Computed values

[GGA-PBEsol] Ba2YAgO4 (space group P4/mmm): unit cell volume = 158.1 Å³, number of atoms in the cell = 8
[GGA-PBEsol] PdCoO2 delafossite: unit cell volume (hexagonal axes, Z = 3) = 120.8 Å³
[MACE-MPA-0 (machine-learned potential)] Ag3BiSe4 (space group C2/m): unit cell volume = 380.8 Å³, number of formula units Z = 2
[r²SCAN] Ga3AsP2 (space group I-4m2): unit cell volume (Z = 2) = 252.6 Å³, volume per atom = 21.05 Å³
[GGA-PBE] Ag2HCl (space group R-3m): unit cell volume (hexagonal axes) = 188.9 Å³, number of atoms in the cell = 12, volume per atom = 15.74 Å³
[r2SCAN+rVV10] SrLuGa3S7 (space group P31c): unit cell volume (Z = 2) = 552.0 Å³
[MACE-MPA-0 (machine-learned potential)] Cu2ZnSiO4 (space group C2/m): unit cell volume = 174.1 Å³, number of atoms in the cell = 16
[r²SCAN] Ti3TaPd2 (space group P4/mmm): unit cell volume = 97.86 Å³, number of atoms in the cell = 6
[PET-OMAD-S (machine-learned potential)] Ta2NbTe6 (space group Cm): unit cell volume (18 atoms) = 458.0 Å³, volume per atom = 25.44 Å³
[r²SCAN] Zr2AgAu (space group Pmma): unit cell volume = 159.4 Å³, number of formula units Z = 2
[r2SCAN+SOC] Mg3PdGa2Al3 (space group P-62m): unit cell volume (9 atoms) = 159.6 Å³, volume per atom = 17.73 Å³
[r²SCAN] Lu2NiSi6 (space group C2/m): unit cell volume = 596.5 Å³, number of atoms in the cell = 36, volume per atom = 16.57 Å³
[r2SCAN+rVV10] K2HfI6 (space group C2/m): unit cell volume (Z = 2) = 731.9 Å³
[GGA-PBEsol] Na2ThBr2I4 (space group C2/m): unit cell volume = 758.8 Å³, number of atoms in the cell = 18, volume per atom = 42.15 Å³
[SevenNet-0 (machine-learned potential)] ScYAl2O6 (space group R3): unit cell volume (hexagonal axes, 30 atoms) = 309.3 Å³, volume per atom = 10.31 Å³
[GGA-PBE] C3Si (space group R3m): unit cell volume (hexagonal axes) = 98.19 Å³, number of formula units Z = 3, volume per atom = 8.183 Å³